Pd7GaAs2Te2 [I4/mmm] was studied in r²SCAN, where its energy above the convex hull equals 43 meV atom⁻¹, its cohesion energy equals 3.90 eV per atom, its DOS at E_F equals 0.29 per eV per atom, its band-structure Sommerfeld coefficient γ_band equals 8.2 mJ/(mol K²), its theoretical density equals 8.97 g/cm3 and its formation energy with SOC equals -0.407 eV per atom.